Calculated properties

crystal; symmetry; system; functional; remark; result; experiment
trigonal Al₂NP; P3m1, No. 156; -; DFT-PBE; without LO-TO splitting; top optical phonon 633 cm⁻¹; -
TiSn2S6; C2/m; sheet, 1 layer; DFT (LDA); -; cleavage energy 0.30 J/m²; -
trigonal Hf₂TaC₂N; P3m1, No. 156; -; DFT-PBEsol; -; "resistivity times mean free path, ρλ (in the basal plane) 10.60 10⁻¹⁶ Ω m²; resistivity times mean free path, ρλ (along c) 14.25 10⁻¹⁶ Ω m²; Poisson's ratio (Hill average) 0.222; longitudinal speed of sound in a polycrystal 6.263 km/s; transverse speed of sound in a polycrystal 3.742 km/s; elastic Debye temperature 545.2 K"; -
Zr4Ga2As3S3; Cmm2; -; DFT-PBE; -; "density 6.24 g/cm³; energy above competing phases 35 meV/atom; cohesive energy 5.12 eV/atom; states at Fermi level 0.20 per eV per atom"; -
tetragonal Zr₂PdH₂; I4/mmm, No. 139; -; linear response in PBEsol; -; electron-phonon coupling λ 0.62; -
B2 RuAl; Pm3̄m, No. 221; under biaxial strain of +2.4% in the (001) plane; optB88-vdW; doubtful; energy relative to the unstrained cell 14.16 meV/atom; -
orthorhombic BaTm₂S₄; Pnma, No. 62; -; hybrid DFT (HSE06); 4f moments left out; net moment 0.00 μB per atom; -
scheelite ZrGeO₄; -; -; r2SCAN+rVV10; -; "density 6.06 g/cm³; energy above competing phases -15 meV/atom; cohesive energy 6.45 eV/atom"; -
monoclinic Th₂CoIrSi₂; Cm, No. 8; -; DFT (r2SCAN); -; net moment 0.00 μB per atom; -
tetragonal CaZnSbF; P4/nmm, No. 129; -; PET-OMAD-S (machine-learned potential); -; volume 19.4 Å³ per atom; -
rhombohedral BaI₂; R3m, No. 160; -; r2SCAN+rVV10; -; energy of formation -1.91 eV per atom; BaI2 (Pnma): formation enthalpy = -602 kJ/mol (298 K)
monoclinic Zn₂SeCl₂; C2, No. 5; -; r2SCAN+rVV10; -; "density 3.87 g/cm³; energy above competing phases 11 meV/atom; cohesive energy 2.91 eV/atom"; -
rhombohedral YbPbS₂; R3̄m, No. 166; -; TPSS; 4f levels left out; theoretical band gap 1.67 eV; -
triclinic FeMo₂O₇; P1̄, No. 2; -; r2SCAN+U; -; density 3.11 g/cm³; -
RbVMoCl6; P3m1; -; r2SCAN+U; -; net moment 0.00 μB per atom; -
B1 CaSe; -; at p = 4 GPa; DFT-PBEsol; -; "lattice constant a 5.746 Å; density 4.168 g/cm³; mean distance to the nearest neighbour 2.873 Å; shortest distance from Ca to its first shell of neighbours 2.873 Å; longest distance from Ca to its first shell of neighbours 2.873 Å; change in volume -6.481 %"; "CaSe (Fm-3m) at ambient pressure: density = 3.82 g/cm³; CaSe (rock salt, Fm-3m) at ambient pressure: a = 5.924 Å"
CrB-type VB; Cmcm, No. 63; -; DFT-PBE; -; "shear modulus 234 GPa; Young's modulus 545 GPa"; -
rhombohedral CoNi; R3̄m, No. 166; (101̄0) slab, 4.2 Å thick film; PET-OMat-S (machine-learned potential); -; surface energy 2.40 J/m²; -
cubic PtCu₃; Pm3̄m, No. 221; under biaxial strain of -0.75% in the (111) plane; DFT-PBEsol; doubtful; resistivity at 300 K 3.3 μΩ cm; unstrained PtCu3 (ordered L1_2, Pm-3m): resistivity = 2.7 μΩ cm (298 K, phonon part only, residual resistivity subtracted)
CrTi2VO8; C2; -; DFT (r2SCAN); -; net moment 0.00 μB per atom; -
tetragonal TiTaCu₂; P4/mmm, No. 123; in the TiTaRu₂ lattice; DFT-PBEsol; -; "mean distance to the nearest neighbour 2.643 Å; mean distance from the Cu site to its 14 nearest neighbours 2.856 Å"; -
hexagonal RbCl₅; P6₃/mmc, No. 194; -; hybrid DFT (HSE06); -; theoretical band gap 2.71 eV; -
trigonal TiMoN; P3m1, No. 156; -; PET-OMat-S (machine-learned potential); -; lowest optical phonon at the zone centre (negative if imaginary) 169.6 cm⁻¹; -
hexagonal Ta₅Si₃N; P6₃/mcm, No. 193; -; DFT-PBE; -; net moment 0.00 μB per atom; -